DFT results

Compound, Symmetry, Method, Result
MoCrAsP3, "Cm, No. 8", DFT-r2SCAN, unit cell volume (12 atoms) 171.5 Å³
InGaAsSb, "P3m1, No. 156", PET-OMat-S (machine-learned potential), unit cell volume (4 atoms) 120.8 Å³
Tl2ZnI4, "P21/m, No. 11", r2SCAN+rVV10, unit cell volume (Z = 2) 540.0 Å³
LaLuAl2O6, "P4/mmm, No. 123", MACE-MPA-0 (machine-learned potential), unit cell volume 104.7 Å³; number of atoms in the cell 10
HfZr3O8, "C2/c, No. 15", SevenNet-0+D3(BJ) (machine-learned potential), unit cell volume 545.0 Å³; number of formula units Z 4
TaVCo, P4/nbm, MACE-MPA-0 (machine-learned potential), unit cell volume (Z = 8) 338.9 Å³; volume per atom 14.12 Å³
Ba6SbPo2I3, "C2/m, No. 12", r2SCAN+rVV10, unit cell volume (Z = 2) 1054 Å³
NaCl, -, vdW-DF-cx, unit cell volume 183.1 Å³; number of atoms in the cell 8; volume per atom 22.89 Å³
Pt3Se, "Cmcm, No. 63", DFT-r2SCAN, unit cell volume (16 atoms) 272.6 Å³; volume per atom 17.04 Å³
YSn3, Pm-3m, optB86b-vdW, unit cell volume (Z = 1) 102.8 Å³; volume per atom 25.71 Å³
Ta3Ir, Pm-3n, optB88-vdW, unit cell volume 137.9 Å³; number of formula units Z 2; volume per atom 17.23 Å³
rock-salt CsH, "Fm-3m, No. 225", PET-OMAD-S (machine-learned potential), unit cell volume (8 atoms) 244.5 Å³
YScPd2, "P4/mmm, No. 123", PET-MAD-S 1.6 (machine-learned potential), unit cell volume (Z = 1) 78.63 Å³
Be3CdO4, "I-42m, No. 121", PET-OMat-S (machine-learned potential), unit cell volume (16 atoms) 144.2 Å³
Zr3Si3TeSe2, "Pmmn, No. 59", r2SCAN+rVV10, unit cell volume (Z = 2) 358.9 Å³
Mg6Au3Sn, "P4/mmm, No. 123", DFT-PBEsol, unit cell volume (Z = 1) 193.3 Å³
MnCuAl, P4/nmm, DFT-PBEsol, unit cell volume (6 atoms) 70.02 Å³
Ga3Al3As2PSb3, "P31m, No. 157", PET-MAD-S 1.6+D3(BJ) (machine-learned potential), unit cell volume (12 atoms) 300.0 Å³; volume per atom 25.00 Å³
Y2CuSe, "R-3m, No. 166", DFT-r2SCAN, "unit cell volume (hexagonal axes, 12 atoms) 285.6 Å³; volume per atom 23.80 Å³"
W5Ni4, "I4/mmm, No. 139", DFT-PBEsol, unit cell volume 240.1 Å³; number of atoms in the cell 18; volume per atom 13.34 Å³
PbMn2O4, "P21/m, No. 11", r2SCAN+U+rVV10, unit cell volume (14 atoms) 166.6 Å³
Ta3S2, "I4/mmm, No. 139", rev-vdW-DF2, unit cell volume (Z = 2) 170.6 Å³; volume per atom 17.06 Å³
AuBiS2, "P3m1, No. 156", MACE-MPA-0 (machine-learned potential), unit cell volume (Z = 1) 115.0 Å³
Ce2Rh3Sn5, "Cmc21, No. 36", DFT-r2SCAN, unit cell volume 870.4 Å³; number of formula units Z 4; volume per atom 21.76 Å³